DFT results

Within r²SCAN, TaPd5 (P2/m) is found to have a volume of the unit cell of 91.40 Å³, a number of atoms in the cell of 6 and a volume per atom of 15.23 Å³.
Within PET-MAD-S 1.6 (machine-learned potential), PtIr3 (Cmmm) is found to have a unit-cell volume of 115.9 Å³, a number of atoms in the cell of 8 and a volume per atom of 14.49 Å³.